Calculated properties

We ran r2SCAN+rVV10 on the 119Sn Mössbauer resonance in In2SnSb3 (#9) and found that its Sn isomer shift relative to CaSnO3 or SnO2 is 2.55 mm/s, its quadrupole splitting ΔE_Q of Sn is 0.26 mm/s, its EFG tensor eigenvalue V_zz for Sn is -2.76 ×10²¹ V/m² and its asymmetry parameter η of the Sn EFG tensor is 0.94. We ran r2SCAN on the 119Sn Mössbauer resonance in TiSn2O6 (#136) and found that its Sn isomer shift relative to CaSnO3 or SnO2 is 0.06 mm/s, its quadrupole splitting ΔE_Q of Sn is -0.41 mm/s, its EFG tensor eigenvalue V_zz for Sn is 4.55 ×10²¹ V/m² and its asymmetry parameter η of the Sn EFG tensor is 0.69. We ran r2SCAN on the 119Sn Mössbauer resonance in YSc2Sn (#63) and found that its Sn isomer shift relative to CaSnO3 or SnO2 is 1.71 mm/s, its quadrupole splitting ΔE_Q of Sn is -0.07 mm/s, its EFG tensor eigenvalue V_zz for Sn is 0.78 ×10²¹ V/m² and its asymmetry parameter η of the Sn EFG tensor is 0.55. We ran r2SCAN on the 119Sn Mössbauer resonance in Ba2Au3Zn4Sn (#115) and found that its Sn isomer shift relative to CaSnO3 or SnO2 is 2.11 mm/s, its quadrupole splitting ΔE_Q of Sn is 1.52 mm/s, its EFG tensor eigenvalue V_zz for Sn is -18.3 ×10²¹ V/m² and its asymmetry parameter η of the Sn EFG tensor is 0.00. We ran r2SCAN+rVV10 on the 119Sn Mössbauer spectrum of Rb4Ba2SnP4 (Cc) and found that its Sn isomer shift relative to CaSnO3 or SnO2 is 1.52 mm/s, its quadrupole splitting ΔE_Q of Sn is 0.31 mm/s, its EFG tensor eigenvalue V_zz for Sn is -3.42 ×10²¹ V/m² and its asymmetry parameter η of the Sn EFG tensor is 0.72. When the 119Sn Mössbauer spectrum of GaSnMoO6 (P42nm) is calculated with r2SCAN, the Sn isomer shift relative to CaSnO3 or SnO2 is 0.20 mm/s, the quadrupole splitting ΔE_Q of Sn is -0.61 mm/s, the EFG tensor eigenvalue V_zz for Sn is 7.11 ×10²¹ V/m² and the asymmetry parameter η of the Sn EFG tensor is 0.46. When the 119Sn Mössbauer spectrum of Ca2Sn (P63/mmc) is calculated with r2SCAN, the Sn isomer shift relative to CaSnO3 or SnO2 is 1.81 mm/s, the quadrupole splitting ΔE_Q of Sn is -0.31 mm/s, the EFG tensor eigenvalue V_zz for Sn is 3.79 ×10²¹ V/m² and the asymmetry parameter η of the Sn EFG tensor is 0.00. We ran r2SCAN on the 119Sn Mössbauer resonance in Ag6AuSn (#187) and found that its Sn isomer shift relative to CaSnO3 or SnO2 is 2.03 mm/s and its quadrupole splitting ΔE_Q of Sn is -0.02 mm/s. We ran r2SCAN on the 119Sn Mössbauer spectrum of Co2NbSn (Fm-3m) and found that its Sn isomer shift relative to CaSnO3 or SnO2 is 1.10 mm/s and its quadrupole splitting ΔE_Q of Sn is 0.00 mm/s. We ran r2SCAN on the 119Sn Mössbauer resonance in Y5AuSn3 (#193) and found that its Sn isomer shift relative to CaSnO3 or SnO2 is 1.80 mm/s, its quadrupole splitting ΔE_Q of Sn is -0.84 mm/s and its EFG tensor eigenvalue V_zz for Sn is 10.1 ×10²¹ V/m². We ran r2SCAN on the 119Sn Mössbauer resonance in Sc2SnP (#63) and found that its Sn isomer shift relative to CaSnO3 or SnO2 is 1.93 mm/s, its quadrupole splitting ΔE_Q of Sn is 1.44 mm/s, its EFG tensor eigenvalue V_zz for Sn is 15.2 ×10²¹ V/m² and its asymmetry parameter η of the Sn EFG tensor is 0.98. When the 119Sn Mössbauer resonance in Hf4GaSnN2 (#187) is calculated with r2SCAN, the Sn isomer shift relative to CaSnO3 or SnO2 is 1.93 mm/s, the quadrupole splitting ΔE_Q of Sn is 1.95 mm/s, the EFG tensor eigenvalue V_zz for Sn is -23.6 ×10²¹ V/m² and the asymmetry parameter η of the Sn EFG tensor is 0.00. We ran r2SCAN on the 119Sn Mössbauer resonance in Au2Sn (#62) and found that its Sn isomer shift relative to CaSnO3 or SnO2 is 2.50 mm/s, its quadrupole splitting ΔE_Q of Sn is 0.46 mm/s, its EFG tensor eigenvalue V_zz for Sn is -5.53 ×10²¹ V/m² and its asymmetry parameter η of the Sn EFG tensor is 0.02. When the 119Sn Mössbauer resonance in Pd4InSn12 (#204) is calculated with r2SCAN, the Sn isomer shift relative to CaSnO3 or SnO2 is 2.37 mm/s, the quadrupole splitting ΔE_Q of Sn is 0.88 mm/s, the EFG tensor eigenvalue V_zz for Sn is -10.4 ×10²¹ V/m² and the asymmetry parameter η of the Sn EFG tensor is 0.37. We ran r2SCAN+rVV10 on the 119Sn Mössbauer resonance in Ba3SnS5 (#140) and found that its Sn isomer shift relative to CaSnO3 or SnO2 is 1.17 mm/s, its quadrupole splitting ΔE_Q of Sn is 0.29 mm/s, its EFG tensor eigenvalue V_zz for Sn is -3.54 ×10²¹ V/m² and its asymmetry parameter η of the Sn EFG tensor is 0.00. When the 119Sn Mössbauer spectrum of SnSe2 (Ibam) is calculated with r2SCAN+rVV10, the Sn isomer shift relative to CaSnO3 or SnO2 is 1.58 mm/s, the quadrupole splitting ΔE_Q of Sn is -0.36 mm/s, the EFG tensor eigenvalue V_zz for Sn is 3.94 ×10²¹ V/m² and the asymmetry parameter η of the Sn EFG tensor is 0.86. When the 119Sn Mössbauer resonance in CaMnSn (#129) is calculated with r2SCAN, the Sn isomer shift relative to CaSnO3 or SnO2 is 1.74 mm/s, the quadrupole splitting ΔE_Q of Sn is -0.15 mm/s, the EFG tensor eigenvalue V_zz for Sn is 1.83 ×10²¹ V/m² and the asymmetry parameter η of the Sn EFG tensor is 0.00. We ran r2SCAN on the 119Sn Mössbauer resonance in YAg2Sn (#59) and found that its Sn isomer shift relative to CaSnO3 or SnO2 is 1.77 mm/s, its quadrupole splitting ΔE_Q of Sn is 0.94 mm/s, its EFG tensor eigenvalue V_zz for Sn is -10.9 ×10²¹ V/m² and its asymmetry parameter η of the Sn EFG tensor is 0.48. We ran r2SCAN on the 119Sn Mössbauer resonance in La2Ag2SnSi (#156) and found that its Sn isomer shift relative to CaSnO3 or SnO2 is 1.77 mm/s, its quadrupole splitting ΔE_Q of Sn is -0.06 mm/s, its EFG tensor eigenvalue V_zz for Sn is 0.67 ×10²¹ V/m² and its asymmetry parameter η of the Sn EFG tensor is 0.00. We ran r2SCAN+rVV10 on the 119Sn Mössbauer resonance in Ruddlesden–Popper Cs2SnI4 and found that its Sn isomer shift relative to CaSnO3 or SnO2 is 3.85 mm/s, its quadrupole splitting ΔE_Q of Sn is -0.14 mm/s, its EFG tensor eigenvalue V_zz for Sn is 1.74 ×10²¹ V/m² and its asymmetry parameter η of the Sn EFG tensor is 0.00. We ran r2SCAN on the 119Sn Mössbauer resonance in Pt7SnGe2 (#139) and found that its Sn isomer shift relative to CaSnO3 or SnO2 is 1.23 mm/s, its quadrupole splitting ΔE_Q of Sn is -0.01 mm/s, its EFG tensor eigenvalue V_zz for Sn is 0.085 ×10²¹ V/m² and its asymmetry parameter η of the Sn EFG tensor is 0.00. We ran r2SCAN on the 119Sn Mössbauer spectrum of Ru2HfSn (P4/mmm) and found that its Sn isomer shift relative to CaSnO3 or SnO2 is 1.16 mm/s, its quadrupole splitting ΔE_Q of Sn is -0.71 mm/s, its EFG tensor eigenvalue V_zz for Sn is 8.53 ×10²¹ V/m² and its asymmetry parameter η of the Sn EFG tensor is 0.00. We ran r2SCAN on the 119Sn Mössbauer resonance in KSn(SO4)F (#2) and found that its Sn isomer shift relative to CaSnO3 or SnO2 is 3.65 mm/s, its quadrupole splitting ΔE_Q of Sn is 2.01 mm/s, its EFG tensor eigenvalue V_zz for Sn is -24.0 ×10²¹ V/m² and its asymmetry parameter η of the Sn EFG tensor is 0.21. When the 119Sn Mössbauer resonance in ZnIn2Sn (#123) is calculated with r2SCAN, the Sn isomer shift relative to CaSnO3 or SnO2 is 2.74 mm/s, the quadrupole splitting ΔE_Q of Sn is -0.43 mm/s, the EFG tensor eigenvalue V_zz for Sn is 5.13 ×10²¹ V/m² and the asymmetry parameter η of the Sn EFG tensor is 0.00.